Crystal	Symmetry	System	Theory	Remark	Result
wurtzite ZnO	P63mc	F on the O site neighboring Na on the Zn site	HSE	a level of Na_Zn may be missing	binding energy E_b (energy released on pairing) for F_O[1+] + Na_Zn[1-] ⇌ (F_O-Na_Zn)[0] 0.95 eV
Mn2Na2OSe2	I4/mmm	-	HSE	-	calculated band gap 2.4 eV
K2Cu3Se4O12	P-1	-	r²SCAN	-	magnetic moment per atom 0.0 μB/atom
Sn3Rh4As	Pm	-	r²SCAN	metallic, and in good metals electrons carry most of the heat	B/G 2.96; longitudinal sound velocity 4.54 km s⁻¹; speed of sound (transverse waves) 2.19 km s⁻¹; v_m 2.46 km s⁻¹; Θ_D 281 K; κ_min 0.73 W/(m K)
GaPO4	I-4	-	r²SCAN	-	oxygen 2p occupation number per atom 5.0; occupied O 2p band centre relative to the VBM -2.27 eV
CsRb2LuI6	R3	-	HSE	-	conduction-band effective mass 0.34 m_e
amorphous B0.9Sc0.1O1.5/GaN interface	-	-	dielectric-dependent PBE0	a learned potential made the glass	calculated energy gap of the insulator 9.900 eV
Pt2Nb2Ca	I4/mmm	-	HSEsol	-	calculated band gap 0.0 eV
Al2RhY	Cmcm	-	r²SCAN	-	volume per atom 19 Å³ per atom
MgAg(110)/PbF2(110)	-	-	r²SCAN+rVV10	this method failed a lab check: work of separation	work of separation 0.785 J m⁻²
Pt3Ti on amorphous HfO2	-	-	r²SCAN	a learned potential made the glass; this method failed a lab check: effective work function on HfO₂	EWF 4.58 eV
Au3SbS3	P21/c	-	r²SCAN+rVV10	-	E_above_hull 40 meV atom⁻¹; cohesive energy of the solid 3.46 eV per atom; crystal density 8.75 g cm⁻³; formation energy per atom including spin-orbit coupling -0.095 eV per atom
Co8NbHf2Sc	R3m	-	r²SCAN	-	calculated band gap 0.0 eV
MnAl0.5Mg0.5Ge	P4/nmm	random alloy	r²SCAN	-	mean magnitude of m_s(Mn) inside atomic spheres 3.43 Bohr magnetons
XeF4	I4/m	at 8 GPa	PET-OMAD-S+D3(BJ) (machine-learned potential)	-	volume per atom 12 Å³ per atom
Sc4ZrGa5	P4/mmm	-	r²SCAN	-	scandium 3d occupation number per atom 1.9; band center ε_3d − E_F of occupied Sc states -1.84 eV; zirconium 4d occupation number per atom 3.2; band center ε_4d − E_F of occupied Zr states -1.93 eV; gallium 4s occupation number per atom 1.2; band center ε_4s − E_F of occupied Ga states -6.64 eV
PaCm4O10	I4/mmm	-	r²SCAN	-	calculated band-gap energy (incl. SOC) 0.00 eV
C10H16ClN	P21	-	HSE	-	calculated band gap 5.4 eV
Zr6B2CS3	C2/m	-	r²SCAN	-	worst-axis ρ_0λ 44.6 ×10⁻¹⁶ Ω m²
Sr2NH	P-3m1	-	GGA-PBEsol	doubtful	static ε_r 15
(10-17)-oriented ZnIr3Gd2 surface	R-3m	-	r²SCAN	-	workfunction 3.5 eV
Al3Ni3Zr2Sc	Amm2	-	r²SCAN	metallic, and in good metals electrons carry most of the heat	B/G 2.26; longitudinal sound velocity 6.21 km s⁻¹; speed of sound (transverse waves) 3.28 km s⁻¹; v_m 3.67 km s⁻¹; Θ_D 435 K; κ_min 1.1 W/(m K)
AgAsSe	P21	-	r²SCAN	has imaginary modes; without LO-TO splitting	highest Γ-point phonon frequency 268 cm⁻¹
GaIn5Sb6	P31m	-	AK13	doubtful: the gap is so narrow that the bands may be inverted	direction-averaged hole mass m_h (harmonic mean) 0.065 m_e